1. Hf2ZrNbN4 (space group Cmmm): PET-OMAD-S (machine-learned potential) unit cell volume 180.0 Å³, number of atoms in the cell 16
2. NiPdSn8 (space group C222): DFT (PBEsol) unit cell volume (Z = 2) 458.0 Å³
3. TiAl (space group R-3m): r2SCAN meta-GGA cell volume V (hexagonal axes, 60 atoms) 966.0 Å³, volume per atom 16.10 Å³
4. CsVWO6 (space group Ima2): r2SCAN meta-GGA volume of the unit cell 531.0 Å³, number of formula units Z 4
5. Cs2YAgCl6 (space group Fm-3m): PET-OMAD-S (machine-learned potential) volume of the unit cell (40 atoms) 1181 Å³, volume per atom 29.52 Å³
6. PbHfS3 (space group R3c): r2SCAN meta-GGA unit cell volume (hexagonal axes, Z = 6) 714.6 Å³
7. CaNb4VO12 (space group P1): r²SCAN+U unit cell volume (18 atoms) 230.2 Å³
8. SnGe2O6 (space group C2): DFT-LDA volume of the conventional unit cell (18 atoms) 247.1 Å³
9. CaV3O6 (space group P21/c): r²SCAN+U unit-cell volume (Z = 8) 864.8 Å³
10. CaLaAg (space group I4mm): SevenNet-l3i5 (machine-learned potential) volume of the unit cell (Z = 2) 190.8 Å³
11. Na2NiN (space group P2/c): r2SCAN meta-GGA volume of the conventional unit cell 240.8 Å³, number of formula units Z 4
12. Hf2TiVO8 (space group Cm): CHGNet 0.3.0 (machine-learned potential) volume of the conventional unit cell (24 atoms) 321.5 Å³
13. monoclinic WO2 (space group P21/c): HSE06+D3 cell volume V 130.1 Å³, number of atoms in the cell 12
14. ZrSSe (space group P3m1): MACE-MPA-0+D3(BJ) (machine-learned potential) unit cell volume 70.06 Å³, number of formula units Z 1
15. 4H-Au (space group P63/mmc): RPBE unit cell volume 75.25 Å³, number of atoms in the cell 4
16. Mg4TeSe3 (space group Cm): DFT-LDA cell volume 431.0 Å³, number of formula units Z 2